Computed values

Compound, Symmetry, Method, Result
LuWN₃, "R3c, No. 161", r²SCAN+rVV10, calculated density 11.15 g/cm³; E_compound − E_competing phases 14 meV atom⁻¹; cohesive energy of the solid 6.68 eV/atom
Li2CdSb, Fm-3m, r2SCAN, plasma energy (minimum over polarisation directions) 6.34 eV; flat-surface absorptance averaged over the solar spectrum 41 %; plasmonic figure of merit −ε′/ε″ at 300 nm 0.42; reflectivity at 300 nm 51 %; daylight transmittance at a film thickness of 10 nm 16 %; polarised reflectance contrast ΔR at 300 nm 0 points
RbNa₂ScF₆, "P6₃, No. 173", r2SCAN, calculated density 3.04 g/cm³; E_compound − E_competing phases 54 meV atom⁻¹; cohesive energy of the solid 4.72 eV/atom
KCuS, "R32, No. 155", r²SCAN+rVV10, magnetic moment 0.00 Bohr magnetons per atom